DFT results

With r2SCAN+U, we obtain for monoclinic Ca3Ni2Si4O14 (C2/c, no. 15) a n(Ni 3d) per atom summed over filled states of 8.0, a band center ε_3d − E_VBM of occupied Ni states of -3.27 eV, a n(Si 3p) per atom summed over filled states of 0.9, a band center ε_3p − E_VBM of occupied Si states of -5.29 eV, a n(O 2p) per atom summed over filled states of 5.2 and a band center ε_2p − E_VBM of occupied O states of -3.43 eV.
Calculations on orthorhombic Ba3H5Cl (Cmcm, no. 63) with DFT-r2SCAN yield a n(Ba 5p) per atom summed over filled states of 6.0, a band center ε_5p − E_VBM of occupied Ba states of -12.09 eV, a n(H 1s) per atom summed over filled states of 1.6, a band center ε_1s − E_VBM of occupied H states of -1.33 eV, a n(Cl 3p) per atom summed over filled states of 5.8 and a band center ε_3p − E_VBM of occupied Cl states of -3.64 eV.
Calculations on monoclinic Ag4ZnIn (C2/m, no. 12) with DFT-r2SCAN yield a n(Ag 4d) per atom summed over filled states of 9.8, an occupied Ag 4d band centre relative to E_F of -5.10 eV, a n(Zn 3d) per atom summed over filled states of 10, an occupied Zn 3d band centre relative to E_F of -7.75 eV, a n(In 5s) per atom summed over filled states of 1.5 and an occupied In 5s band centre relative to E_F of -5.92 eV.
With DFT-r2SCAN, we obtain for monoclinic NiSnAs (P21/c, no. 14) a n(Ni 3d) per atom summed over filled states of 8.8, an occupied Ni 3d band centre relative to E_F of -2.49 eV, a n(Sn 5s) per atom summed over filled states of 1.6, an occupied Sn 5s band centre relative to E_F of -7.09 eV, a n(Sn 5p) per atom summed over filled states of 2.4 and an occupied Sn 5p band centre relative to E_F of -3.49 eV.
Calculations on orthorhombic SrRhH5 (Pbcm, no. 57) with DFT-r2SCAN yield a n(Rh 4d) per atom summed over filled states of 8.3, a band center ε_4d − E_VBM of occupied Rh states of -2.36 eV, a n(H 1s) per atom summed over filled states of 1.3 and a band center ε_1s − E_VBM of occupied H states of -3.65 eV.
Calculations on monoclinic Na2InNpSe4 (P2/m, no. 10) with r2SCAN+rVV10 yield a n(Se 4p) per atom summed over filled states of 4.7 and an occupied Se 4p band centre relative to E_F of -3.02 eV.
Calculations on orthorhombic CoPdPt2O6 (Cmmm, no. 65) with r2SCAN+U yield a n(Co 3d) per atom summed over filled states of 7.2, a band center ε_3d − E_VBM of occupied Co states of -3.49 eV, a n(Pd 4d) per atom summed over filled states of 8.5, a band center ε_4d − E_VBM of occupied Pd states of -2.62 eV, a n(Pt 5d) per atom summed over filled states of 7.7 and a band center ε_5d − E_VBM of occupied Pt states of -4.30 eV.
Calculations on orthorhombic NbV5W6 (Immm, no. 71) with DFT-r2SCAN yield a n(Nb 4d) per atom summed over filled states of 4.4, an occupied Nb 4d band centre relative to E_F of -2.35 eV, a n(V 3d) per atom summed over filled states of 3.9, an occupied V 3d band centre relative to E_F of -1.58 eV, a n(W 5d) per atom summed over filled states of 5.0 and an occupied W 5d band centre relative to E_F of -2.15 eV.
Calculations on tetragonal HfGeTe (P4/nmm, no. 129) with DFT-r2SCAN yield a n(Te 5p) per atom summed over filled states of 4.4 and an occupied Te 5p band centre relative to E_F of -3.15 eV.
Calculations on ScMnPd2 (Fm-3m) with DFT-r2SCAN yield a n(Sc 3d) per atom summed over filled states of 1.8, an occupied Sc 3d band centre relative to E_F of -2.75 eV, a n(Mn 3d) per atom summed over filled states of 5.4, an occupied Mn 3d band centre relative to E_F of -3.50 eV, a n(Pd 4d) per atom summed over filled states of 9.3 and an occupied Pd 4d band centre relative to E_F of -3.59 eV.
Calculations on monoclinic K3TmBi2S6 (C2/m, no. 12) with r2SCAN+rVV10 yield a n(K 3p) per atom summed over filled states of 6.0, a band center ε_3p − E_VBM of occupied K states of -13.06 eV, a n(Tm 5d) per atom summed over filled states of 1.8, a n(Bi 6s) per atom summed over filled states of 2.0, a band center ε_6s − E_VBM of occupied Bi states of -9.46 eV and a n(Bi 6p) per atom summed over filled states of 2.1.
With DFT-r2SCAN, we obtain for rhombohedral Sc4CoNi2Pd (R-3m, no. 166) a n(Pd 4d) per atom summed over filled states of 9.3 and an occupied Pd 4d band centre relative to E_F of -3.97 eV.
With DFT-r2SCAN, we obtain for monoclinic Ce(AsO4)Cl (C2/m, no. 12) a n(As 4p) per atom summed over filled states of 1.1, a band center ε_4p − E_VBM of occupied As states of -4.90 eV, a n(O 2p) per atom summed over filled states of 4.8, a band center ε_2p − E_VBM of occupied O states of -2.54 eV, a n(Cl 3p) per atom summed over filled states of 5.3 and a band center ε_3p − E_VBM of occupied Cl states of -0.99 eV.
Calculations on cubic SrCaB12 (Fm-3m, no. 225) with DFT-r2SCAN yield a n(B 2p) per atom summed over filled states of 2.5 and an occupied B 2p band centre relative to E_F of -4.47 eV.
With r2SCAN+rVV10, we obtain for C3H5N3O4S (P-1) a n(C 2p) per atom summed over filled states of 2.3, a band center ε_2p − E_VBM of occupied C states of -5.17 eV, a n(H 1s) per atom summed over filled states of 0.6, a band center ε_1s − E_VBM of occupied H states of -5.89 eV, a n(O 2p) per atom summed over filled states of 4.6 and a band center ε_2p − E_VBM of occupied O states of -3.39 eV.
With DFT-r2SCAN, we obtain for hexagonal Sc3Hf4 (P63/m, no. 176) a n(Sc 3d) per atom summed over filled states of 1.8, an occupied Sc 3d band centre relative to E_F of -0.96 eV, a n(Hf 5d) per atom summed over filled states of 3.1 and an occupied Hf 5d band centre relative to E_F of -1.39 eV.